Crystal, Space group, System, lab value, Functional, Calculated E_g [eV]
Au1 La1 O1 S1, Cmme, -, -, mBEEF, 1.24
YPd2Sb, -, "(11-20) film, about 11 Å thick (on the ordered crystal's own axes), with Ni for the outermost Pd", -, HSE06 hybrid DFT, 0.00
O5 Sn3 Te1, P-62m, -, -, r2SCAN+rVV10, 1.92
boron phosphide, P42/mnm, -, BP (F-43m): band gap = 2.0 eV (298 K), rMGGAC, 0.74